DFT results

LiY2Al2O5S2 (Immm) / r2SCAN (remark: the magnetic order is undecided) / largest atomic moment 0.27 μB / magnetisation 0.05 T / size of the spin polarisation at Fermi level 44 % / lead of parallel spins over the best other order 0.0 meV per magnetic atom